Calculated properties

crystal; space group; case; method; result
Sr₂CaSbO₆; P2₁/c; -; r2SCAN; compression modulus 114 GPa
ScTe; P63/mmc; Mn substituting for Sc, 1 in 16; r2SCAN; "average DOS within approximately ±0.4 eV of the Fermi level 0.649 states/eV per atom; spin polarization near the Fermi level -1.43 %; total spin magnetic moment of the cell 4.51 Bohr magnetons; largest local magnetic moment (spin contribution) 4.307 Bohr magnetons"